r²SCAN+rVV10 run on KBe4As3 (space group P4/mmm) finished: conventional cell volume = 137.1 Å³, number of atoms in the cell = 8
MACE-MPA-0 (machine-learned potential) run on Ca2LaNbO6 (space group P21/c) finished: conventional cell volume = 287.1 Å³, number of atoms in the cell = 20